DFT results

Crystal	Space group	Functional	Enthalpy of formation [eV per atom]
CaZn2SiAs	I4mm	HSE06	-0.35
tetragonal PbTe2	I4/mcm, no. 140	r²SCAN+rVV10	-0.28
hexagonal Sc2O	P6_3mc, no. 186	r²SCAN+rVV10	-2.14
Ag5AlCl8	I-4m2	r²SCAN+rVV10	-0.91